Simulation summary

* Co6InAs4 (P-6m2): r2SCAN electric field gradient Vzz at In -1.05 ×10²¹ V/m², electric field gradient asymmetry η at the indium nucleus 0.03, modulus of the indium nuclear quadrupole coupling e²Qq/h 19.5 MHz, position of the highest-frequency peak in the indium NQR spectrum 3.26 MHz
* orthorhombic Sb2Se3 (Pnma), interstitial Sb: r2SCAN+rVV10 with HSE06 band edges E_ZPL (electron capture, initial charge +3) 0.73 eV
* C16H28N6O16U2 (P-1): r2SCAN+rVV10 shifted to the HSE06 gap photon energy hν at the 1 per micron onset of direct absorption 3.53 eV, calculated excess of the optical onset over the energy gap 0.00 eV, photon energy hν at the 10 per micron onset of direct absorption 3.53 eV, absorption coefficient at 589 nm from direct transitions 0.00 per μm, ideal solar cell efficiency for a 0.5 μm thick absorber with direct absorption only 0.5 %
* Gd8CuGa7O24 (P21/c): r2SCAN (remark: the magnetic order is undecided) net magnetization 0.65 Bohr magnetons per atom
* Rb4NaMn3Br12 (Im-3m): r2SCAN+U+rVV10 formation energy from the elements -1.55 eV atom⁻¹
* CaCrP2O7 (P2_1/c): PBEsol+U high-frequency dielectric constant ε∞ 3.00, min. optical phonon freq. 54 cm⁻¹, highest optical phonon frequency for q → 0 including the nonanalytic term 1243 cm⁻¹, polar coupling factor 1/ε(∞) − 1/ε(0) 0.209
* a-Hf0.6Ti0.4O2/GaN interface: dielectric-dependent PBE0 (remark: a learned potential made the glass) calculated insulator band gap 5.333 eV
* Zn2Pt3O8 (C2/m), holes in the valence band: HSE06 + spin-orbit coupling (S²σ/τ)_max at T = 300 K 8.8 ×10¹⁰ W/(m K² s), (S²σ/τ)_max at T = 600 K 19 ×10¹⁰ W/(m K² s), (S²σ/τ)_max at T = 900 K 24 ×10¹⁰ W/(m K² s)
* LaCuGe2 (Cmcm): r2SCAN ρλ product along the least favorable axis 36.0 ×10⁻¹⁶ Ω m²
* TiIr8 (I4/mmm): r2SCAN Ir–Ir nearest-neighbor distance 2.70 Å, dNN(Ti–Ir) 2.70 Å
* HfVIrAl (F-43m), 193Ir Mössbauer effect: r2SCAN Ir Mössbauer shift δ (w.r.t. Ir metal) 0.55 mm/s, quadrupole splitting (QS) at the Ir site 0.00 mm/s
* AlP(100) deposited on SrMoO4(001): r2SCAN+rVV10 work of separation W_sep 1.52 J m⁻², d_min (film–substrate) 1.84 Å, interface dipole potential step ΔV 1.69 eV
* Ti2TaNi9 (P4/mmm): r2SCAN formation energy from the elements -0.35 eV atom⁻¹
* CdIn2GeAs4 (I-42m), Li_Cd center: HSE06 acceptor ionization energy (0/1−) 0.02 eV, (0/1−) CTL below the CBM 0.45 eV
* monoclinic hafnium dioxide, C_O-Nb_Hf pair: HSE06 (1−/2−) CTL above the VBM 4.97 eV, (1−/2−) CTL below the CBM 0.71 eV, (2−/3−) CTL above the VBM 5.48 eV, (2−/3−) CTL below the CBM 0.21 eV
* C54 titanium digermanide, interstitial Ge (Ge_i) diffusion, path: the easiest that leads in all three directions: r2SCAN on a learned potential's paths Em (3D) 0.20 eV
* D1a WNi4, +3% (110) biaxial strain, out-of-plane dimension fixed: r2SCAN mean nearest-neighbour distance 2.551 Å, d_min(W–first shell) 2.552 Å, distance from W to its farthest first-shell neighbor 2.614 Å
* Y4Ru2Pt (R-3m): r2SCAN ρλ product along the least favorable axis 26.2 ×10⁻¹⁶ Ω m²
* Zr/Ti-doped Al2O3 glass (19 cation % Zr and 5 cation % Ti): r2SCAN+rVV10 (remark: a learned potential made the glass) average BEC of Al 2.88 e, average BEC of O -2.04 e, average BEC of Ti 4.24 e, average BEC of Zr 4.70 e
* Ag (elemental silver): r2SCAN compression modulus 104 GPa; vs experiment: bulk modulus 103 GPa (isotropic)
* Ca6SeSTe4 (C2/m): PBEsol (remark: doubtful) conduction-band effective mass 0.35 mₑ
* In4SiGe3O14 (P1): MACE-MPA-0+D3(BJ) (machine-learned potential) (remark: doubtful: the cell and its end members may not have kept one structure) energy relative to the composition-weighted average of In2Si2O7 and In2Ge2O7 in their P21/c forms 3.156 meV atom⁻¹
* LiCuHfSeS2 (Cmcm): r2SCAN conduction-band effective mass 0.61 mₑ
* LaIr3Pt2 (P6/mmm), in the unit cell of LaIr3Ni2: PBEsol calculated electronic band gap 0.00 eV